Computed values

Compound & Space group & Functional & Remark & Energy of mixing ΔE$_{mix}$ (reference states: CsCl and CsI, both in space group Pm$\bar{3}$m) [meV atom⁻¹] \\
\hline
ordered CsI$_{0.75}$Cl$_{0.25}$ & Im$\bar{3}$m, no. 229 & LDA & doubtful: the cell and its end members may not have kept one structure & 35.30 \\